Compound, Theory, Remark, Result
film of cubic PtSn₂(111) on hexagonal Li₃As(0001), r2SCAN+rVV10, this method failed a lab check: work of separation, work of separation (WoS) 1.09 J m-2
R3m NiS(10-11) on I4/mmm Ba4As2O(101), r2SCAN+rVV10, this method failed a lab check: work of separation, work of separation (WoS) 1.36 J m-2
film of cubic ZrMo₂(110) on cubic SnTe(110), r2SCAN+rVV10, this method failed a lab check: work of separation, work of separation (WoS) 2.78 J m-2
Os(0001)/Co-terminated CoSi(111) (FeSi structure), r2SCAN+rVV10, -, interfacial cleavage energy 4.09 J m-2; work of adhesion W_ad (at most 2γ_metal) 4.09 J m-2; contact angle θ 83 deg; interface distance d_int 1.85 Å
film of tetragonal ZnSiAs₂(100) on rhombohedral CaCN₂(011̄2), r2SCAN+rVV10, -, work of separation (WoS) 0.351 J m-2; minimum interfacial distance 2.06 Å; potential step due to the interface dipole 1.46 eV
"film of tetragonal TiAlN₂(001) [rock salt (100)] on hexagonal Mg(0001), lattice match 2", r2SCAN+rVV10, -, work of separation (WoS) 1.39 J m-2; minimum interfacial distance 2.37 Å; contact potential difference (CPD) -2.19 eV
Cmcm VB(111) on Pmc21 AlInN2(110) [wurtzite (10-10)], r2SCAN+rVV10, this method failed a lab check: work of separation, work of separation (WoS) 2.75 J m-2
film of wurtz-stannite Cu₂ZnSiS₄(110) on cubic KCl(100), r2SCAN+rVV10, -, work of separation (WoS) 0.266 J m-2; minimum interfacial distance 2.40 Å; potential step due to the interface dipole 1.27 eV
film of tetragonal Zn₃P₂(100) on perovskite YScO₃(001), r2SCAN+rVV10, -, work of separation (WoS) 1.50 J m-2; minimum interfacial distance 1.90 Å; potential step due to the interface dipole 0.88 eV
film of tetragonal ZnSnAs₂(110) on double perovskite Ca₃WO₆(101̄), r2SCAN+rVV10, -, work of separation (WoS) 1.12 J m-2; minimum interfacial distance 1.95 Å; potential step due to the interface dipole 1.01 eV
Cu(111)/CoSi(110) (FeSi structure), r2SCAN+rVV10, -, interfacial cleavage energy 3.05 J m-2; work of adhesion W_ad (at most 2γ_metal) 3.05 J m-2; contact angle θ 50 deg; interface distance d_int 1.60 Å
film of trigonal HfTe₂(0001) on monoclinic In₂Ge₂O₇(110), r2SCAN+rVV10, this method failed a lab check: work of separation, work of separation (WoS) 0.41 J m-2
film of hexagonal WN(101̄0) on tetragonal Ba₂Nb₅O₉(001), r2SCAN+rVV10, -, work of separation (WoS) 2.46 J m-2; minimum interfacial distance 2.16 Å; contact potential difference (CPD) 1.98 eV
Bi(0001)/S-terminated Ti₂SC(0001) (211 MAX structure), r2SCAN+rVV10, -, interfacial cleavage energy 0.69 J m-2; work of adhesion W_ad (at most 2γ_metal) 0.62 J m-2; contact angle θ 0 deg; interface distance d_int 2.66 Å
film of cubic Ir(111) on rhombohedral Al₂O₃(0001), r2SCAN+rVV10, this method failed a lab check: work of separation, work of separation (WoS) 1.85 J m-2
Fm-3m BaF2(110) on P42/mnm TiO2(110), r2SCAN+rVV10, -, work of separation (WoS) 0.550 J m-2; minimum interfacial distance 1.87 Å; potential step due to the interface dipole -1.58 eV